Crystal	Symmetry	Functional	Result
1T-tungsten(IV) selenide	No. 164	rev-vdW-DF2	unit cell volume 61.61 Å³; number of atoms in the cell 3
CuMg2AlSe4	No. 82	r²SCAN	unit cell volume 381.9 Å³; number of atoms in the cell 16; volume per atom 23.87 Å³
FrRbCu2Te2	No. 12	PET-MAD-S 1.6 (machine-learned potential)	unit-cell volume (Z = 2) 392.4 Å³
RuFe2Ni	P4/mmm	PBE	unit cell volume 49.47 Å³; number of formula units Z 1; volume per atom 12.37 Å³
Pa2O4Se	No. 166	r²SCAN	unit cell volume (hexagonal axes, 21 atoms) 299.7 Å³
MgZnCdSe2Te	No. 36	PBEsol	unit cell volume 657.6 Å³; number of formula units Z 4
Zr3PtPdNiAl3	No. 189	MACE-MPA-0 (machine-learned potential)	unit-cell volume 311.4 Å³; number of formula units Z 2
ordered Sn0.5Ge0.125Si0.375	No. 8	PBEsol	cell volume V (16 atoms) 434.9 Å³; volume per atom 27.18 Å³
KCo4O8	No. 2	r²SCAN	unit cell volume (Z = 3) 425.9 Å³
PdTe2	P-3m1	MACE-MPA-0 (machine-learned potential)	cell volume V 76.23 Å³; number of atoms in the cell 3
NiCu	No. 221	SCAN	unit cell volume 21.49 Å³; number of formula units Z 1
K3P7S19	No. 1	r2SCAN+rVV10	cell volume (29 atoms) 697.7 Å³
orthorhombic lithium magnesium nitride	-	LDA	unit-cell volume 121.2 Å³; number of atoms in the cell 12
RaAgSF	No. 129	r²SCAN	cell volume V 179.0 Å³; number of atoms in the cell 8
Pd3Au	No. 139	HSE12	unit cell volume 124.7 Å³; number of formula units Z 2; volume per atom 15.59 Å³
BaCuP	No. 194	PBEsol	volume of the conventional unit cell (Z = 2) 134.4 Å³